Computed values

According to PBEsol, harmonic, TlBAs₂ (#122) has a ratio of the lowest phonon gap's upper edge to its lower by PBEsol (1 if there is no gap) of 2.08, a zero-point energy by PBEsol of 44.7 meV per atom, a vibrational entropy at 298 K by PBEsol of 125.6 J/(mol K) and a harmonic heat capacity at 298 K by PBEsol of 86.0 J/(mol K).